Simulation summary

1. Hf3CrCo8 in R3m: r2SCAN site moments (Cr) 3.25 μB
2. cubic Fe$_{7}$Al$_{4}$Ge$_{6}$ in Im-3m: r2SCAN site moments (Al) -0.08 μB, site moments (Ge) -0.06 μB
3. Sc6InGa in P4/mmm: r2SCAN site moments (In) -0.07 μB, site moments (Ga) -0.09 μB
4. monoclinic Cr$_{3}$Se$_{3}$S in Cm: r2SCAN site moments (S) -0.11 μB
5. trigonal rubidium gadolinium bis(molybdate) in P-3m1: r2SCAN site moments (Gd) 6.85 μB
6. monoclinic Co$_{2}$Rh$_{3}$Pt$_{4}$ in C2/m: r2SCAN site moments (Co) 2.29 μB
7. tetragonal Mg$_{2}$Ru$_{2}$Ga in P4/mbm: r2SCAN site moments (Ru) 0.73 μB
8. Mn4Ir2GaSi in P-4m2: r2SCAN site moments (Ir) 0.08 μB, site moments (Si) 0.04 μB
9. KMgMnBr6 in P-31c: r²SCAN+U+rVV10 site moments (Mn) 4.18 μB, site moments (Br) -0.06 μB
10. monoclinic Ce$_{5}$CmN$_{6}$ in C2/m: r2SCAN site moments (Cm) 6.48 μB
11. hexagonal close-packed lutecium: r2SCAN site moments (Lu) 0.32 μB
12. Y2Cr4Co3C3 in C2/c: r2SCAN site moments (Y) -0.09 μB
13. monoclinic K$_{5}$Bi$_{2}$F$_{12}$ in C2/m: r2SCAN site moments (Bi) 0.07 μB
14. monoclinic C$_{6}$H$_{8}$CuN$_{6}$O$_{8}$ in P2$_{1}$/c: r²SCAN+rVV10 site moments (Cu) 0.70 μB
15. trigonal NiAmAtO$_{6}$ in P312: r²SCAN+U site moments (Ni) 1.61 μB, site moments (Am) 4.36 μB, site moments (O) -0.10 μB
16. Cs2PuCl4F2 in C2/m: r²SCAN+U site moments (Pu) 3.47 μB
17. Y2ZnB2 in Cmmm: r2SCAN site moments (Y) 0.08 μB
18. rhombohedral CrCo$_{2}$Ni in R-3m: r2SCAN site moments (Co) 1.55 μB, site moments (Ni) 0.08 μB
19. orthorhombic Ni$_{3}$Pt in Pnma: r2SCAN site moments (Pt) 0.29 μB
20. rhombohedral InCrSe$_{2}$ in R3m: r2SCAN site moments (Cr) 3.00 μB
21. cubic CeCd$_{11}$ in Pm-3m: r2SCAN site moments (Ce) 1.10 μB
22. tetragonal GaCrNbO$_{6}$ in P4$_{2}$nm: r²SCAN+U site moments (Cr) 1.76 μB
23. RbPuO(AsO4) in C2/c: r2SCAN site moments (Pu) 3.46 μB
24. HfNi9Ga2 in P4/mmm: r2SCAN site moments (Hf) -0.04 μB